Computed values

At the DFT (r2SCAN) level, SrCu6Sn2 (P4/mmm, #123) shows a PDOS(EF) of strontium 4d orbitals per eV per atom of Sr of 0.38, a PDOS(EF) of copper 3d orbitals per eV per atom of Cu of 0.099, a PDOS(EF) of tin 5s orbitals per eV per atom of Sn of 0.050 and a PDOS(EF) of tin 5p orbitals per eV per atom of Sn of 0.43.

According to DFT (r2SCAN), Sc2Ag (I4/mmm) has a PDOS(EF) of scandium 3d orbitals per eV per atom of Sc of 0.93 and a PDOS(EF) of silver 4d orbitals per eV per atom of Ag of 0.087.

At the r2SCAN+rVV10 level, Ba6P2NS (P21/c, #14) shows a PDOS(EF) of barium 5d orbitals per eV per atom of Ba of 0.31, a PDOS(EF) of phosphorus 3p orbitals per eV per atom of P of 0.096, a PDOS(EF) of nitrogen 2p orbitals per eV per atom of N of 0.057 and a PDOS(EF) of sulfur 3p orbitals per eV per atom of S of 0.042.

At the DFT (r2SCAN) level, Ba3ScSb2O9 (P-3m1, #164) shows a PDOS(EF) of barium 5d orbitals per eV per atom of Ba of 0.001, a PDOS(EF) of scandium 3d orbitals per eV per atom of Sc of 0.15, a PDOS(EF) of antimony 5s orbitals per eV per atom of Sb of 0.30, a PDOS(EF) of antimony 5p orbitals per eV per atom of Sb of 0.057 and a PDOS(EF) of oxygen 2p orbitals per eV per atom of O of 0.066.

At the r2SCAN+rVV10 level, NiTa4Te4 (Pbam, #55) shows a PDOS(EF) of nickel 3d orbitals per eV per atom of Ni of 1.08, a PDOS(EF) of tantalum 5d orbitals per eV per atom of Ta of 1.15, a PDOS(EF) of tellurium 5s orbitals per eV per atom of Te of 0.010 and a PDOS(EF) of tellurium 5p orbitals per eV per atom of Te of 0.20.

According to DFT (r2SCAN), CaZn4Si3 (P4/mmm, #123) has a PDOS(EF) of calcium 3d orbitals per eV per atom of Ca of 0.12, a PDOS(EF) of zinc 3d orbitals per eV per atom of Zn of 0.009 and a PDOS(EF) of silicon 3p orbitals per eV per atom of Si of 0.21.

At the DFT (r2SCAN) level, Zr2MoPd (P4/mmm, #123) shows a PDOS(EF) of zirconium 4d orbitals per eV per atom of Zr of 0.72, a PDOS(EF) of molybdenum 4d orbitals per eV per atom of Mo of 0.94 and a PDOS(EF) of palladium 4d orbitals per eV per atom of Pd of 0.37.

At the DFT (r2SCAN) level, Sc4PdCu3 (P4/mmm, #123) shows a PDOS(EF) of scandium 3d orbitals per eV per atom of Sc of 0.80, a PDOS(EF) of palladium 4d orbitals per eV per atom of Pd of 0.18 and a PDOS(EF) of copper 3d orbitals per eV per atom of Cu of 0.12.

According to DFT (r2SCAN), La2PtSi3 (Fmmm, #69) has a PDOS(EF) of lanthanum 5d orbitals per eV per atom of La of 1.09, a PDOS(EF) of lanthanum 4f orbitals per eV per atom of La of 0.083, a PDOS(EF) of platinum 5d orbitals per eV per atom of Pt of 0.25 and a PDOS(EF) of silicon 3p orbitals per eV per atom of Si of 0.24.

At the DFT (r2SCAN) level, Mg2Zn (P-62m, #189) shows a PDOS(EF) of zinc 3d orbitals per eV per atom of Zn of 0.003.

At the DFT (r2SCAN) level, BaNiAs2 (Fmm2, #42) shows a PDOS(EF) of barium 5d orbitals per eV per atom of Ba of 0.32, a PDOS(EF) of nickel 3d orbitals per eV per atom of Ni of 0.87, a PDOS(EF) of arsenic 4s orbitals per eV per atom of As of 0.012 and a PDOS(EF) of arsenic 4p orbitals per eV per atom of As of 0.34.

According to DFT (r2SCAN), La2NiAu (Pmn21, #31) has a PDOS(EF) of lanthanum 5d orbitals per eV per atom of La of 1.15, a PDOS(EF) of lanthanum 4f orbitals per eV per atom of La of 0.11, a PDOS(EF) of nickel 3d orbitals per eV per atom of Ni of 0.30 and a PDOS(EF) of gold 5d orbitals per eV per atom of Au of 0.057.

At the DFT (r2SCAN) level, CaScGa3 (Cmcm) shows a PDOS(EF) of calcium 3d orbitals per eV per atom of Ca of 0.37, a PDOS(EF) of scandium 3d orbitals per eV per atom of Sc of 1.15, a PDOS(EF) of gallium 4s orbitals per eV per atom of Ga of 0.024 and a PDOS(EF) of gallium 4p orbitals per eV per atom of Ga of 0.34.

According to r2SCAN+rVV10, La6AuAs5 (C2/m, #12) has a PDOS(EF) of lanthanum 5d orbitals per eV per atom of La of 0.75, a PDOS(EF) of lanthanum 4f orbitals per eV per atom of La of 0.051, a PDOS(EF) of gold 5d orbitals per eV per atom of Au of 0.032, a PDOS(EF) of arsenic 4s orbitals per eV per atom of As of 0.006 and a PDOS(EF) of arsenic 4p orbitals per eV per atom of As of 0.055.

At the DFT (r2SCAN) level, La2YbPdPt2Sn3 (Amm2) shows a PDOS(EF) of lanthanum 5d orbitals per eV per atom of La of 0.35, a PDOS(EF) of lanthanum 4f orbitals per eV per atom of La of 0.044, a PDOS(EF) of ytterbium 5d orbitals per eV per atom of Yb of 0.23, a PDOS(EF) of ytterbium 4f orbitals per eV per atom of Yb of 3.56, a PDOS(EF) of palladium 4d orbitals per eV per atom of Pd of 0.14 and a PDOS(EF) of platinum 5d orbitals per eV per atom of Pt of 0.16.

According to DFT (r2SCAN), La2Ag3Ga4Al (P-4m2, #115) has a PDOS(EF) of lanthanum 5d orbitals per eV per atom of La of 0.75, a PDOS(EF) of lanthanum 4f orbitals per eV per atom of La of 0.089, a PDOS(EF) of silver 4d orbitals per eV per atom of Ag of 0.077, a PDOS(EF) of gallium 4s orbitals per eV per atom of Ga of 0.034, a PDOS(EF) of gallium 4p orbitals per eV per atom of Ga of 0.37 and a PDOS(EF) of aluminum 3p orbitals per eV per atom of Al of 0.15.